- PtTeS on WS2: r2SCAN+rVV10 with HSE06 band edges electron barrier from the lower sheet into the upper -1.415 eV
- monolayer PtSe2 stacked on monolayer In2Se3-tet: r2SCAN+rVV10 with HSE06 band edges electron barrier from the lower sheet into the upper -0.104 eV
- HfS3 on WSi2N4: r2SCAN+rVV10 with HSE06 band edges electron barrier from the lower sheet into the upper -1.661 eV
- monolayer ZrSSe stacked on monolayer WS2: r2SCAN+rVV10 with HSE06 band edges electron barrier from the lower sheet into the upper -1.11 eV
- monolayer In2Se3-tet stacked on monolayer Mo0.5W0.5Te2: r2SCAN+rVV10 with HSE06 band edges electron barrier from the lower sheet into the upper -0.331 eV
- monolayer WTe2 stacked on monolayer WS2: r2SCAN+rVV10 with HSE06 band edges electron barrier from the lower sheet into the upper 0.187 eV
- MgI2 on SnS2: r2SCAN+rVV10 with HSE06 band edges electron barrier from the lower sheet into the upper 2.42 eV
- monolayer PtSe2 stacked on monolayer MoSTe: r2SCAN+rVV10 with HSE06 band edges electron barrier from the lower sheet into the upper -0.665 eV